Within r²SCAN+U, FeTaO₄ (space group Pmma) is found to have a magnetic moment per formula unit of 0.00 μB.
NpS (space group Fm-3m) was studied in r2SCAN meta-GGA (remark: another spin order may be lower), where its magnetic moment per formula unit equals 4.18 μB.
Within r2SCAN meta-GGA, V₂Co₂₁B₆ (space group Fm-3m) is found to have a magnetic moment per formula unit of 24.97 μB.
Within LDA (VWN), HfNb₂Mn₃ (space group P4/mmm) is found to have a magnetic moment per formula unit of 0.00 μB.
Within r2SCAN meta-GGA, LiFe₄N₄ (space group P-4) is found to have a magnetic moment per formula unit of 0.00 μB.
Within r2SCAN meta-GGA, HfMn₂Al₅ (space group I4/mmm) is found to have a magnetic moment per formula unit of 5.63 μB.
ScZr3N5 (space group Cm) was studied in r2SCAN meta-GGA, where its magnetic moment per formula unit equals 0.00 μB.
Within r²SCAN+U, LiMn₂F₇ (space group C2/c) (remark: the magnetic order is undecided) is found to have a magnetic moment per formula unit of 8.0 μB.
CoPd₂Pt (space group Cm) was studied in GGA-PBE (remark: another spin order may be lower), where its magnetic moment per formula unit equals 2.93 μB.
CuC (space group P6/mmm) was studied in r²SCAN+rVV10, where its magnetic moment per formula unit equals 0.00 μB.
RuAl₃Si₂ (space group I4cm) was studied in r2SCAN meta-GGA, where its magnetic moment per formula unit equals 0.00 μB.
In2NiF5 (space group Cmcm) was studied in PBE+U, where its magnetic moment per formula unit equals 0.00 μB.
Within r2SCAN meta-GGA, HfPtAl (space group Pnma) is found to have a magnetic moment per formula unit of 0.00 μB.
Within r2SCAN meta-GGA, Gd₂LuAu₂ (space group P4/mbm) (remark: the magnetic order is undecided) is found to have a magnetic moment per formula unit of 16.14 μB.
HIO (space group Pnma) was studied in r²SCAN+D4, where its magnetic moment per formula unit equals 0.00 μB.
Cs₂CdI₂Cl₄ (space group P4/mmm) was studied in r²SCAN+rVV10, where its magnetic moment per formula unit equals 0.00 μB.
Within r²SCANh, Ag₂BeS₂ (space group Ibam) is found to have a magnetic moment per formula unit of 0.00 μB.
Within r²SCAN+U, Rb₄FeCrO₈ (space group Cm) (remark: the magnetic order is undecided) is found to have a magnetic moment per formula unit of 0.00 μB.
La₂Fe₂GeSi (space group P4mm) was studied in r2SCAN meta-GGA, where its magnetic moment per formula unit equals 0.00 μB.
Within r²SCAN+U, RaCrF₄ (space group I4/mcm) is found to have a magnetic moment per formula unit of 0.00 μB.
YTaIr₂Sb₂ (space group Pmm2) was studied in r2SCAN meta-GGA, where its magnetic moment per formula unit equals 0.00 μB.
AgO₂ (space group P4₂/mnm) was studied in r2SCAN meta-GGA, where its magnetic moment per formula unit equals 0.00 μB.
Within r²SCAN+D4, AuTaCl7 (space group C2) is found to have a magnetic moment per formula unit of 0.00 μB.
Bi₂CoAlO₆ (space group Pmm2) was studied in LDA+U (remark: not the ground state), where its magnetic moment per formula unit equals 4.0 μB.
LuZrNS (space group R3m) was studied in GGA-PBE, where its magnetic moment per formula unit equals 0.00 μB.
Within r²SCANh, MgSnAsP (space group I2₁2₁2₁) is found to have a magnetic moment per formula unit of 0.00 μB.
Cu₂Hg₂SnO₅ (space group P-1) was studied in r²SCAN+U+rVV10, where its magnetic moment per formula unit equals 0.00 μB.
Within r²SCAN0, Ba₂HgF₆ (space group P-3m1) is found to have a magnetic moment per formula unit of 0.00 μB.
LuBO₃ (space group Cmcm) was studied in r²SCAN+rVV10, where its magnetic moment per formula unit equals 0.00 μB.
LiHf₃N₄ (space group Pm-3m) was studied in r2SCAN meta-GGA, where its magnetic moment per formula unit equals 0.00 μB.
Co₃Pt₂Cu (space group C2/m) was studied in SCAN+rVV10 (remark: another spin order may be lower), where its magnetic moment per formula unit equals 6.31 μB.
Within MN15-L, RbTiBr₃ (space group P6₃/mmc) (remark: other calculations of this phase find no net moment) is found to have a magnetic moment per formula unit of 2.0 μB.